the study of a defect in DD-RSH-CAM (with r2SCAN's lattice and size correction) predicts that Cu in an interstitial position (Cu_i) in germanium disulphide (#122) has a donor ionisation energy EC − ED calculated with DD-RSH-CAM of 1.27 eV, a defect acceptor level above the VBM (DD-RSH-CAM) of 3.37 eV and a depth of the deepest CTL from the closest band edge (DD-RSH-CAM functional) of 1.27 eV.
r2SCAN+U predicts that Bi5V2O12 (#5) has a Néel temperature TN of 3.2 K, a magnetic transition temperature (MFA) of 8.0 K, a Weiss temperature θW of -2.9 K, a bandwidth of the spin-wave dispersion of 5.5 meV and a maximum magnon propagation speed of 3.2 km/s.
r2SCAN gives Ba12Pt2Au5 (#12) an average volume per atom of 44 Å³ per atom.
r2SCAN gives La2Co3CuGe4 (P-4m2) a ħω_p of 2.12 eV, a square root of the mean-square Fermi velocity of 2.50 ×10⁵ m/s, a ρ·λ of 29.2 ×10⁻¹⁶ Ω m², a min. plasma freq. of 2.04 eV, a highest plasma frequency ωp in any direction of 2.27 eV and a product of resistivity and electron mean free path along the most favourable axis of 26.8 ×10⁻¹⁶ Ω m².
r2SCAN with HSE06 band edges predicts that a missing Zn atom (VZn) in Zn3SeS2 (#9) (position 4a, x/a = 0.02, y/b = 0.24, z/c = 0.5) has a ZPL of the conduction-band-to-defect transition (initial charge state -1) of 1.79 eV, a reorganization energy for electron capture by the q = -1 defect of 0.49 eV, a mean phonon energy Eph for capture of an electron by the -1 charge state of 20 meV, a S (Huang–Rhys, lower bound) for e⁻ capture at q = -1 of 24.2, a classical barrier for nonradiative electron capture in the -1 charge state of 0.86 eV and a peak emission energy Eem for electron capture at charge -1 (if radiative) of 1.30 eV.
r2SCAN gives AgNi2VS4 (#111) (evaluated at temperature T = 600 K) a 100 × F_cubic/F_harmonic at classical thermal displacements of 29, a four-phonon percentage of the total scattering rate of heat-carrying phonons of 36 and a Wigner coherence term as a percentage of total κL of 18.
HSE06 gives BiAlTeO6 (#149) an a-axis lattice thermal conductivity at room temperature (BTE, HSE06) of 6.61 W/mK, a lattice thermal conductivity along the b axis at room temperature from the Boltzmann transport equation with HSE06 of 6.61 W/mK, a c-axis lattice thermal conductivity at room temperature from the Boltzmann transport equation with HSE06 of 4.84 W/mK, a Λ at κ_cum/κL = 0.5 (HSE06 phonon BTE, 300 K) of 15.8 nm, an average lattice thermal conductivity without isotope scattering at room temperature from the Boltzmann transport equation using HSE06 of 6.05 W/mK and a τ_4ph⁻¹/τ_tot⁻¹ for heat-carrying phonons at room temperature (HSE06, Boltzmann equation) of 8.7 %.
r2SCAN gives a neutral O vacancy in rhombohedral LaAlO3 (R-3c) (O-rich) an unrelaxed E_form of 6.75 eV and a ΔM_net of 0.0 μB.
PBEsol gives ScBi3Al2O9 (#12) (lattice parameters set to ScBi3Fe2O9 values) a mean nearest-neighbor separation of 2.013 Å and a ⟨dNN⟩ (Al site, 6-fold coordination) of 1.923 Å.
r2SCAN predicts that the (010) surface of gamma-Ca2SiO4 (Pnma) (ending in half a plane of Ca over O, from the bulk band edges) has an E_vac − E_VBM of 5.6 eV.
r2SCAN+rVV10 gives GaSb2Te2Cl4 (#2) a bulk modulus B0 of 15 GPa.
r2SCAN+U predicts that Mn3O4F2 (P1) has a computed energy band gap of 0.4 eV.
HSE06 predicts that HfNbS4 (#164) (lattice parameters set to HfNbSe4 values) has a computed energy band gap of 0.0 eV.
r2SCAN gives IrNiSi4 (#123) a theoretical density of 7.128 g cm⁻³, a mean nearest-neighbor separation of 2.367 Å, an a of 3.915 Å, a cell length c of 5.522 Å and a ⟨dNN⟩ (Si site, 10-fold coordination) of 2.618 Å.
r2SCAN0 gives CsRbAuI (#216) a computed energy band gap of 4.4 eV.
r2SCAN+U predicts that Y2Fe2O7 (#227) has a DOS(EF) of 0.17 per eV per atom.
r2SCAN predicts that RbCu3S2 (#12) has a highest phonon frequency ω_max of 325 cm-1, a phonon band center of 146 cm-1, a Debye temperature ΘD based on the mean phonon frequency ⟨ω⟩ of 281 K, a largest phonon band gap of 30 cm-1, a zero-point vibrational energy of 27.2 meV atom⁻¹ and a gravimetric heat capacity at constant volume (298 K) of 0.416 J/(g K).
r2SCAN gives Li4Pu3ZrS8 (#166) a plutonium 6d occupation number per atom of 2.1, a plutonium 5f occupation number per atom of 5.4, a plutonium 5f band centre (filled states only, Fermi level at zero) of -1.05 eV, a zirconium 4d occupation number per atom of 2.6, a sulfur 3p occupation number per atom of 4.7 and a sulfur 3p band centre (filled states only, Fermi level at zero) of -3.97 eV.
r2SCAN+rVV10 gives C16H30N4O2S2 (#2) an average volume per atom of 8 Å³ per atom.
r2SCAN predicts that Y3IrAl3SnGe (#174) has a computed energy band gap of 0.0 eV.
HSE06 predicts that Ir4PdAuZn6 (#139) (ε_[001] = +2%, uniaxial) has a density of states within about 0.4 eV of the Fermi energy of 0.283 states/eV per atom, a strain energy per atom of 2.539 meV atom⁻¹ and an axial stress under uniaxial loading (tensile positive) of 2.748 GPa.
r2SCAN predicts that ZnAl2SiO6 (C2/c) (at 600 K) has a median free path of the heat carriers of 10 nm, a median group speed of heat-conducting phonon modes of 3.1 km/s and a median τ of heat-carrying phonons of 2.9 ps.
r2SCAN+rVV10 gives amorphous La-Hf-O-N (cation ratio La:Hf = 73:27, N/(N+O) = 0.06) (remark: a learned potential made the glass; this method failed its lab check; its conductivities tend to be low) a diffuson thermal conductivity (Allen-Feldman) at room temperature of 0.741 W/mK and a thermal diffusivity at room temperature of 0.344 mm²/s.
r2SCAN gives Nb6Ru2Al (#12) a Nb 4d partial density of states at the Fermi level per eV per Nb atom of 0.54, a Ru 4d partial density of states at the Fermi level per eV per Ru atom of 0.38 and an Al 3p partial density of states at the Fermi level per eV per Al atom of 0.22.
r2SCAN predicts that VFe4Pt5 (#123) has a product of resistivity and electron mean free path along the least favourable axis of 44.2 ×10⁻¹⁶ Ω m².
r2SCAN gives Hf5Co2In4 (#55) a magnitude of ms(Co) with SOC of 1.02 μB.
MACE-MPA-0 (machine-learned potential) gives Ca2ZrSnP2N2 (P2/m) an E_f of -0.6 eV/atom.
r2SCAN+U predicts that Li2LaNpF8 (#82) has an E_f of -3.9 eV/atom.
r2SCAN+rVV10 predicts that Na2PbBr4 (#65) has an E above hull of 25 meV atom⁻¹, a cohesion energy of 3.07 eV/atom, a theoretical density of 4.49 g cm⁻³ and an energy of formation including the spin-orbit interaction of -1.414 eV/atom.
HSE06 gives Bi2Mn4O9 (#15) a maximum on-site magnetic moment of 3.34 μB, a saturation magnetisation μ_0M_s of 0.00 T and an energetic preference for ferromagnetism over the lowest-lying alternative ordering of -45 meV per magnetic atom.
r2SCAN predicts that YSc3S6 (#11) has a 1D u_rms(Y) at 298 K of 0.080 Å, a 1D u_rms(Sc) at 298 K of 0.087 Å and a 1D u_rms(S) at 298 K of 0.083 Å.
r2SCAN+U+rVV10 predicts that dicesium chromium tetrachloride (#139) has a magnitude of the Cr quadrupole coupling constant of 18.4 MHz and a highest-frequency Cr NQR line of 9.22 MHz.